{"formula": "CsCu2F7", "sg": "C2/c", "xc": "r2SCAN", "cell volume [Å³]": 616.8, "number of atoms in the cell": 40}
{"formula": "HgCd3Ge2Si2P8", "sg": "P-4, No. 81", "xc": "r2SCAN", "cell volume [Å³]": 349.1, "number of formula units Z": 1}
{"formula": "RhPt5Ge2", "sg": "Cm", "xc": "r2SCAN", "cell volume [Å³]": 241.3, "number of formula units Z": 2}
{"formula": "Sr2TiSnO6", "sg": "Fm-3m, No. 225", "xc": "PET-OMat-S (machine-learned potential)", "cell volume (Z = 4) [Å³]": 523.1}
{"formula": "KVN2", "sg": "Fd-3m, No. 227", "xc": "PET-MAD-S 1.6+D3(BJ) (machine-learned potential)", "cell volume [Å³]": 547.3, "number of formula units Z": 8, "volume per atom [Å³]": 17.10}
{"formula": "KNi2Pb9", "sg": "P6/mmm, No. 191", "xc": "PBE", "cell volume (Z = 1) [Å³]": 367.9}
{"formula": "RuPt3", "sg": "Pm-3m, No. 221", "xc": "PBEsol", "cell volume [Å³]": 58.31, "number of formula units Z": 1, "volume per atom [Å³]": 14.58}
{"formula": "TiWRh2", "sg": "P4/mmm", "xc": "WC", "cell volume (Z = 1) [Å³]": 58.25}
{"formula": "FePd5S", "sg": "P4/mmm, No. 123", "xc": "r2SCAN", "cell volume (Z = 1) [Å³]": 104.7}
{"formula": "alpha-MoO3", "sg": "Pnma", "xc": "LDA", "cell volume [Å³]": 191.1, "number of atoms in the cell": 16}
{"formula": "Sr2ScZn3Sn4", "sg": "P-4m2, No. 115", "xc": "r2SCAN", "cell volume (10 atoms) [Å³]": 255.6}
{"formula": "Mn5Si3-type Zr5Si3", "sg": "P63/mcm", "xc": "r2SCAN", "cell volume (Z = 2) [Å³]": 308.6}